* CsKNa2Te2 in I-4m2: GGA-PBEsol harmonic average of the effective mass of holes over crystal directions 0.956 m_0, ΔE relative to the P4mm configuration -3.300 meV/atom
* CsCl-type magnesium oxide, at 8 gigapascals: WC harmonic average of the effective mass of holes over crystal directions 1.106 m_0
* Ag2AlGaO4 in P-6m2, 2 + 2 superlattice: OFR2 harmonic average of the effective mass of holes over crystal directions 1.212 m_0
* ZrZnCu2Se4 in I-42m, tetragonal: GGA-PBEsol (remark: doubtful) harmonic average of the effective mass of holes over crystal directions 1.573 m_0
* InTlNi4Hf4Sb2 in I-4, tetragonal, at the lattice parameters of Hf4Pt4TlInSb2: GGA-PBEsol (remark: doubtful: the gap is so narrow that the bands may be inverted) harmonic average of the effective mass of holes over crystal directions 0.531 m_0
* Mg4HgS3Se2 in Imm2, orthorhombic: GGA-PBEsol harmonic average of the effective mass of holes over crystal directions 0.568 m_0
* Ba2TlSbO6 in I4/m: HLE17 (remark: doubtful) harmonic average of the effective mass of holes over crystal directions 1.715 m_0
* TiAg2Na2S4 in C222, orthorhombic: r²SCAN harmonic average of the effective mass of holes over crystal directions 0.769 m_0
* Zr3SnPb2O9 in P4/mmm, tetragonal: DFT-LDA (remark: doubtful) harmonic average of the effective mass of holes over crystal directions 0.465 m_0
* indium(III) iodide, two-dimensional structure: GLLB-SC harmonic average of the effective mass of holes over crystal directions 0.665 m_0
* AuCuBaF6 in C2, monoclinic: r²SCAN harmonic average of the effective mass of holes over crystal directions 1.938 m_0, maximum local spin moment 0.673 μB
* CaSr3Cl8 in Pm-3m, cubic: TPSS harmonic average of the effective mass of holes over crystal directions 1.063 m_0
* CdHfO3 in R-3, on the lattice of CaHfO3: HSE (remark: doubtful) harmonic average of the effective mass of holes over crystal directions 1.816 m_0
* C4H4TlI3N2 in P-1, -0.75% uniaxial strain along [010]: r²SCAN+D3(BJ) (remark: doubtful) harmonic average of the effective mass of holes over crystal directions 3.112 m_0
* MgY2SnN4 in I-42m: N12 harmonic average of the effective mass of holes over crystal directions 1.909 m_0
* Mg2PdO4 in Cmmm: WC harmonic average of the effective mass of holes over crystal directions 1.923 m_0
* SnMgP2O8 in C2/m, monoclinic, -0.5% (010) biaxial strain: GGA-PBEsol (remark: doubtful) harmonic average of the effective mass of holes over crystal directions 1.960 m_0
* ScZnCuSe3 in Cm, monoclinic: HISS (remark: doubtful) harmonic average of the effective mass of holes over crystal directions 0.860 m_0
* MoSrS4 in I41/amd, tetragonal, +3% (001) biaxial strain: GGA-PBEsol harmonic average of the effective mass of holes over crystal directions 1.816 m_0, strain energy per atom 6.792 meV/atom, average in-plane stress (tensile positive) 1.297 GPa
* InGaAl2Sb4 in P-4m2: r²SCAN harmonic average of the effective mass of holes over crystal directions 0.128 m_0
* In2S2Se in Imm2, orthorhombic: r²SCAN harmonic average of the effective mass of holes over crystal directions 1.018 m_0
* ZnH12TeO9 in R3: TASK (remark: doubtful) harmonic average of the effective mass of holes over crystal directions 3.645 m_0
* AlGaSc2N4 in P3m1, trigonal: r²SCAN harmonic average of the effective mass of holes over crystal directions 3.588 m_0
* Pb3SrS4 in Cmmm, orthorhombic: GGA-PBEsol (remark: doubtful) harmonic average of the effective mass of holes over crystal directions 0.123 m_0